DFT results

crystal & symmetry & method & remark & result \\
\hline
MgZnC & F-43m & r2SCAN meta-GGA & - & net moment 0.00 μB per formula unit \\
KPbVO$_4$ & Pnma, No. 62 & r2SCAN meta-GGA & - & total spin moment 0.00 μB/formula unit \\
MoReN & Pnnm, No. 58 & r2SCAN meta-GGA & - & total magnetic moment 0.00 μB/formula unit \\
manganese monoxide & P-62m, No. 189 & r2SCAN meta-GGA & another spin order may be lower & magnetic moment 4.79 μB per formula unit \\
Pr$_5$As$_4$Te & Immm, No. 71 & r2SCAN meta-GGA & 4f moments left out & total spin moment 0.00 μB per formula unit \\
NbMn$_2$Te$_6$ & C2/m, No. 12 & HSE06 hybrid DFT & another spin order may be lower & net moment per formula unit 4.92 μB \\
LiMgMn$_2$GeAs & Pmm2, No. 25 & r2SCAN meta-GGA & - & net moment 0.00 μB per formula unit \\
MoVS$_2$Se$_2$ & P3m1, No. 156 & DFT-LDA & - & net moment 0.32 μB per formula unit \\
FeCoPt$_3$ & P2$_1$/m, No. 11 & r2SCAN meta-GGA & - & net magnetic moment per formula unit 6.4 μB \\
Eu$_6$FeNiTl & Immm, No. 71 & PBE+U & another spin order may be lower & net magnetic moment 42.73 μB per formula unit \\
MgCeSn$_2$ & I-42m, No. 121 & HSE06 hybrid DFT & - & magnetic moment per formula unit 1.00 μB \\
CuMnO2 & C2/m & DFT (PBEsol) & other calculations of this phase find no net moment & total magnetic moment 3.99 μB/formula unit \\